Computed values

We ran PET-OMAD-S+D3(BJ) (machine-learned potential) on HgCu2Cl2Br2 in C2 and found that its cell volume (Z = 2) is 324.1 Å³.
When PdNi in P-6m2 is calculated with r2SCAN meta-GGA, the cell volume (Z = 1) is 26.19 Å³.
We ran OFR2 on RuCrZrV in P4mm and found that its cell volume (4 atoms) is 58.75 Å³.
When double perovskite barium nickel tungstate is calculated with DFT (PBEsol), the cell volume is 513.8 Å³ and the number of atoms in the cell is 40.